DFT results

Q: What does DFT (r2SCAN) give for MgTiIn in Pmmn, No. 59?
A: The smallest titanium–titanium separation d_min is 2.87 angstrom, the shortest Ti–In bond length is 2.97 angstrom and the shortest Mg–In bond length is 3.01 angstrom.